Computed values

compound; space group; case; theory; lattice vibrational entropy at T = 600 K (SCPH, ML force field) [J/(mol K)]; lowest temperature of dynamical stability from SCPH with an MLIP [K]
NaCdSb; Pnma; temperature: 600; PET-OMAD, anharmonic (SCPH), on a structure that the potential relaxed and DFT didn't; 186.9; 0.0